DFT results

monoclinic Ca3AlN3 in P21/c, monoclinic, p-type transport by r²SCAN + spin-orbit coupling (remark: The holes are so heavy that they may hop rather than move in bands, which the calculation assumes) -> thermopower at 600 K for a doping level of 1e+18 cm⁻³ 806 uV/K, thermopower at 600 K for a doping level of 1e+19 cm⁻³ 608 uV/K, thermopower at 600 K for a doping level of 1e+20 cm⁻³ 410 uV/K, thermopower at 600 K for a doping level of 1e+21 cm⁻³ 212 uV/K